Within r2SCAN, ZrOsAs in No. 189 is found to have a nearest-neighbour Os–As distance of 2.53 angstrom and a nearest-neighbour Zr–As distance of 2.76 angstrom.
Within r2SCAN, LaInPO in R-3m (at 300 K) is found to have a lattice thermal conductivity along the a axis within a single 100 nm grain of 5.5 W/mK, a lattice thermal conductivity along the b axis within a single 100 nm grain of 5.5 W/mK and a c-axis κph within one 100 nm crystallite of 2.7 W/mK.
the (101) Ti₂TaCo₃ surface in No. 123 (8.2 Å film) was studied in HSE06, where its electronic density of states near the Fermi level (within about 0.2 eV) equals 0.465 states/eV per atom.
Within r²SCAN+rVV10, EuLu₂Se₄ in No. 62 is found to have a Bader partial charge averaged over Eu sites of 1.48 e, a Bader partial charge averaged over Lu sites of 1.91 e and a Bader partial charge averaged over Se sites of -1.33 e.
Lu2SiSe in R-3m was studied in r²SCAN+D3(BJ)-ATM, where its average volume per atom equals 22.7 Å3/atom.
Within r2SCAN, Sr₂Cu₄AlSi₃ in No. 115 is found to have a Sr 4d partial density of states at the Fermi level per eV per Sr atom of 0.44, a Cu 3d partial density of states at the Fermi level per eV per Cu atom of 0.14, an Al 3p partial density of states at the Fermi level per eV per Al atom of 0.42 and a Si 3p partial density of states at the Fermi level per eV per Si atom of 0.53.
Within r2SCAN, G-phase Mg₆Ni₁₆Ge₇ is found to have a computed band gap of 0.00 eV.
Within HSE06, the (112) CaBiS₂F surface in No. 129 (CaS termination above Bi, from the bulk band edges) is found to have a surface electron affinity of 3.74 eV.